DFT results

compound; space group; expt.; method; remark; result
LaYO2Se; I4mm; -; r2SCAN+D3(BJ); -; highest zone-centre vibration of the computed cell 601.7 cm⁻¹
AlInTe2; I222, orthorhombic; -; PET-OMat-S (machine-learned potential); -; highest zone-centre vibration of the computed cell 286.9 cm⁻¹
HgSe; Cmc21; -; DFT-r2SCAN; -; highest zone-centre vibration of the computed cell 174.5 cm⁻¹
YScC; P2/m, monoclinic; -; PET-MAD-S 1.6 (machine-learned potential); -; "highest zone-centre vibration of the computed cell 521.1 cm⁻¹; energy of mixing from Y2C and Sc2C in the R-3m structure 14.97 meV/atom"
LaCrO3; R-3c; LaCrO3 (orthorhombic perovskite, Pnma): ordered moment = 2.5 μB (for Cr, neutron diffraction); DFT-HSE06; not the ground state; "highest zone-centre vibration of the computed cell 748.5 cm⁻¹; largest spin moment on one atom 2.558 μB"
Sn2Sb2Te2Se3; Cm, monoclinic; -; MACE-MPA-0 (machine-learned potential); -; highest zone-centre vibration of the computed cell 168.1 cm⁻¹
TaCr2C2N; Amm2, orthorhombic; -; MACE-MPA-0 (machine-learned potential); -; highest zone-centre vibration of the computed cell 520.9 cm⁻¹
Sb2S3; P-1, triclinic; -; rVV10; -; highest zone-centre vibration of the computed cell 323.5 cm⁻¹